Computed values

crystal & space group & system & method & result & experiment \\
\hline
hexagonal Al9Co2Sr & P6/mmm & - & r²SCAN & Im ε_inter at ħω = 3 eV 21; Im ε_inter at ħω = 5 eV 6.8 & - \\
delta-GeS2 & - & F_S, crystallographic site 16d, x/a = 0, y/b = 0.25, z/c = 0.01 & r2SCAN+rVV10 with HSE06 band edges & spectral width of the emission at room temperature (e⁻ capture, initial q = +1) 0.54 eV & - \\
ScNb3(PO4)6 & R3 & at 300 K & r²SCAN & frequency ω at which the normalized cumulative κL reaches 50% 58 1/cm & - \\
orthorhombic AgSr & Pnma & - & r²SCAN & elastic stiffness constant C44 19.1 GPa; elastic stiffness constant C55 12.5 GPa; elastic stiffness constant C66 17.6 GPa & - \\
tetragonal UPd2S4 & I4_1/a & - & r²SCAN & ab-plane effective electron mass 10 m_0; electron effective mass along [001] 15 m_0 & - \\
Ag2GeTe3 & Cc & (11-1) surface, ending in half a plane of Ag over Te, from the bulk band edges & r2SCAN+rVV10 & surface electron affinity χ 4.75 eV & - \\
Hf2ZrCo9 & R-3m & - & r²SCAN & Hf-site μ_spin magnitude (incl. SOC) 0.32 μ_B; Zr-site μ_spin magnitude (incl. SOC) 0.38 μ_B; total spin moment M_spin with spin–orbit coupling (SOC) 11.02 μB per formula unit & - \\
In2Ga2S3Se & P3m1 & at 1.5 GPa & rVV10 & calculated bandgap 0.49 eV & - \\
ScPd3 & P63/mmc & (30-31) surface & r²SCAN & surface energy γ 1.71 J m-2 & - \\
Ni2TaIn & P4/mmm & - & r²SCAN & bandgap calculated with spin–orbit coupling (SOC) 0.00 eV & - \\
tetragonal Pd5ScTe & P4/mmm & - & r²SCAN & intraband plasma frequency 2.53 eV; Fermi velocity vF (rms) 2.89 ×10⁵ m/s; ρ0λ product 25.0 ×10⁻¹⁶ Ω m²; lowest free-carrier plasma energy 2.25 eV; largest principal plasma frequency 2.66 eV; ρλ product along the best axis 21.2 ×10⁻¹⁶ Ω m² & - \\
tetragonal spinel NbZnLiO4 & - & - & r2SCANh & unit-cell parameter a 6.063 Å; lattice constant c 8.343 Å & a = 6.082 Å (tetragonally distorted spinel) \\
LaNiCuGa2 & P4/nmm & - & r²SCAN & ħω_p (intraband, unscreened) 4.56 eV; smallest eigenvalue of the unscreened plasma frequency tensor 3.45 eV; ħω of the lowest plasmon 13.25 eV; −ε′/ε″ (633 nm) 0.50; solar-weighted absorptance of an optically thick sample 37 %; visible light transmission (VLT) through a 10 nm film 36 % & - \\
monoclinic Zr4CO & P2/m & - & r²SCAN & atomic volume 16.7 A^3/atom & - \\
monoclinic Pt4TaZr & C2/m & - & r²SCAN & shear modulus 80.6 GPa; modulus of elasticity in tension 216 GPa; negative ratio of transverse to axial strain 0.34; ρ_calc 17.3 g/cm³; bulk modulus 227 GPa; AU 1.0 & - \\
tetragonal Ag2LaSi2 & P4/nmm & - & r²SCAN & La-site Vzz 4.07 ×10²¹ V/m²; La quadrupolar asymmetry parameter ηQ 0.00; absolute value of the nuclear quadrupole coupling constant of lanthanum 20.3 MHz; highest zero-field quadrupole resonance frequency of the La nuclei 4.35 MHz & - \\
hexagonal GaSr3Na3P4 & P6_3mc & - & HSE & ε_inf 6.45; refractive index 2.54; Δn 0.102; below-gap reflectance 0.189; electronic polarisability 42.7 Å³ per formula unit & - \\
enargite-type Cu3PS4 & - & Cu_i & HSE & (+/-) defect level above the top of the valence band 1.58 eV; (+/-) defect level below the bottom of the conduction band 0.66 eV & - \\
rhombohedral Bi2CaTe4 & R-3m & - & r2SCAN and r2SCAN+rVV10 & frequency of the highest polar LO mode 221 1/cm & - \\
orthorhombic Rh2LiSi & Immm & - & TM & atomic volume 11.8 A^3/atom & - \\
trigonal Ga2Mo3NbC2 & P3m1 & - & r²SCAN & Nb 4d contribution to N(EF) in states per eV per Nb atom 0.89; Mo 4d contribution to N(EF) in states per eV per Mo atom 0.93; Ga 4s contribution to N(EF) in states per eV per Ga atom 0.074; Ga 4p contribution to N(EF) in states per eV per Ga atom 0.19; C 2p contribution to N(EF) in states per eV per C atom 0.12 & - \\
tetragonal Sn3AsTe2 & I4/mmm & - & r2SCAN+rVV10 & N(EF) 0.49 per eV per atom & - \\
cubic SnAu6Ba12 & Im-3 & - & r²SCAN & μ_0M_s 0.004 T; electron spin polarisation at εF -3 % & - \\
NiAs-type ScTe & P6_3/mmc & - & PBEsol with the coupling to phonons, with spin-orbit coupling & γ (with SOC) 5.18 mJ/(mol K²) & - \\
C22H14N2 & P21/c & at 2 GPa & r2SCAN+D3(BJ) & lowest ω_opt(Γ) (< 0 if imaginary) 50.46 1/cm & - \\
tetragonal Cu3Ba2O4F2 & I4/mmm & temp. 300 K & r²SCAN & a-axis κph within one 100 nm crystallite 2.5 W/(m K); grain-interior phonon thermal conductivity parallel to b at 100 nm grain size 2.5 W/(m K); lattice thermal conductivity along the c axis within a single 100 nm grain 0.83 W/(m K) & - \\
FeSi-type RhGe & - & - & HSE06 + SOC & intrinsic electrical conductivity divided by the relaxation time at room temperature 55 ×10¹⁸ per Ω m s; intrinsic electrical conductivity divided by the relaxation time at 600 K 59 ×10¹⁸ per Ω m s; intrinsic electrical conductivity divided by the relaxation time at 900 K 66 ×10¹⁸ per Ω m s & - \\
SrSb & P-62m & - & r2SCAN+rVV10 & phonon free energy at 50 K 18 meV atom⁻¹; phonon free energy at 100 K 10 meV atom⁻¹; phonon free energy at 200 K -19 meV atom⁻¹; phonon free energy at 298 K -60 meV atom⁻¹; phonon free energy at 600 K -230 meV atom⁻¹; phonon free energy at 1000 K -515 meV atom⁻¹ & - \\
monoclinic Ru3Mg2O8 & C2/m & - & r²SCAN & shear modulus 50 GPa; modulus of elasticity in tension 135 GPa & - \\
C10H16ClN & P21 & - & r2SCAN+rVV10 & convex hull distance ΔE_hull 108 meV atom⁻¹; atomization energy per atom 4.49 eV/atom; ρ_calc 1.15 g/cm³ & - \\
monoclinic Zn3Rh4Zr2 & C2/m & - & r²SCAN & ρλ figure of merit along the worst transport axis 18.3 ×10⁻¹⁶ Ω m² & - \\
triclinic AuTlI6 & P-1 & - & r2SCAN+rVV10 & Tl-site Vzz 10.4 ×10²¹ V/m²; Tl quadrupolar asymmetry parameter ηQ 0.62 & - \\